Simulation summary

r2SCAN, quasi-harmonic to first order predicts that Nd<sub>3</sub>Te<sub>4</sub> (space group I4/mmm, tetragonal) has an α<sub>V</sub>/3 at 300 K (r2SCAN) of 10.5 ppm/°C, a r²SCAN mean coefficient of linear thermal expansion (CLTE) between 300 and 1000 K of 10.8 ppm/°C, a r2SCAN Grüneisen parameter γ at 300 K of 1.318 and a r2SCAN thermal pressure coefficient at 300 K of 1.49 MPa/K.
r2SCAN+rVV10, quasi-harmonic to first order predicts that GeNbRh (space group F-43m, cubic) has an α<sub>V</sub>/3 at 300 K (r2SCAN) of 5.9 ppm/°C, a r²SCAN mean coefficient of linear thermal expansion (CLTE) between 300 and 1000 K of 6.3 ppm/°C, a r2SCAN Grüneisen parameter γ at 300 K of 1.55 and a r2SCAN thermal pressure coefficient at 300 K of 3.42 MPa/K.